{"formula": "Cu₄S₄Ti", "sg": "#215", "xc": "DD-r2SCANH with spin-orbit coupling", "excess of the least direct gap over the band gap by DD-r2SCANH [eV]": 0.15}
{"formula": "K2Na2PdH4", "sg": "Cmcm", "xc": "r2SCAN+rVV10", "density [g/cm³]": 2.47, "energy above competing phases [meV/atom]": 41, "cohesive energy [eV/atom]": 2.25}
{"formula": "sample of GaAs with 10^19.85 Be and 10^18.8 Te dopant atoms per cubic centimeter that was grown at 1000 °C (anion share 0.65, hydrogen pressure 10^−1 bar) before annealing at 475 °C", "xc": "HSE (33% exact exchange) defect energies in mass action", "remark": "in holes, at the solubility limit", "log10 of the doping limit per cm³": 20.15}
{"formula": "Cu₃LiSe₄Sr₂", "sg": "#11", "xc": "r2SCAN+rVV10", "density [g/cm³]": 5.61, "energy above competing phases [meV/atom]": 34, "cohesive energy [eV/atom]": 4.07}
{"formula": "NaNi₂O₆Te", "sg": "#20", "xc": "r2SCAN+U", "density [g/cm³]": 4.63, "energy above competing phases [meV/atom]": 37}
{"formula": "Ba2TeSe3", "sg": "Pc", "xc": "r2SCAN+rVV10", "density [g/cm³]": 5.09, "cohesive energy [eV/atom]": 4.07}
{"formula": "Al₃LaPd₂", "sg": "#191", "xc": "r2SCAN", "density [g/cm³]": 6.44, "energy above competing phases [meV/atom]": -41, "cohesive energy [eV/atom]": 4.70, "states at Fermi level [per eV per atom]": 0.42}
{"formula": "F₆Mn₂Ni", "sg": "#136", "case": "transition: Néel", "xc": "r2SCAN+U fit to orders, Monte Carlo", "Néel temperature by the fit to orders [K]": 63}